{"formula": "LiSr4Si4N8F", "sg": "P4nc, tetragonal", "case": "for T = 300 K", "xc": "r2SCAN", "lattice contribution to the thermal conductivity parallel to a [W/m-K]": 5.0, "κL,b [W/m-K]": 5.0, "LTC along the c-axis [W/m-K]": 6.9}
{"formula": "collinsite (Ca2Mg(PO4)2·2H2O)", "case": "for T = 600 K", "xc": "r2SCAN", "lattice contribution to the thermal conductivity parallel to a [W/m-K]": 2.4, "κL,b [W/m-K]": 2.5, "LTC along the c-axis [W/m-K]": 2.0}
{"formula": "cadmium phosphite", "sg": "R-3, rhombohedral", "case": "for T = 600 K", "xc": "r2SCAN", "phonon thermal conductivity [W/m-K]": 1.2, "monoisotopic lattice thermal conductivity [W/m-K]": 1.2, "lattice thermal conductivity of a polycrystal with 100 nm grains [W/m-K]": 1.1, "lattice thermal diffusivity [mm²/s]": 0.45, "volumetric heat capacity at constant volume [MJ/(m³ K)]": 2.72, "anharmonic linewidth/frequency (heat-capacity-weighted, %)": 7.6}
{"formula": "antimony selenoiodide", "sg": "Pnma, orthorhombic", "case": "for T = 600 K", "xc": "r²SCAN+rVV10", "phonon thermal conductivity [W/m-K]": 0.66, "monoisotopic lattice thermal conductivity [W/m-K]": 0.66, "lattice thermal conductivity of a polycrystal with 100 nm grains [W/m-K]": 0.60, "lattice thermal diffusivity [mm²/s]": 0.51, "volumetric heat capacity at constant volume [MJ/(m³ K)]": 1.29, "anharmonic linewidth/frequency (heat-capacity-weighted, %)": 7.0}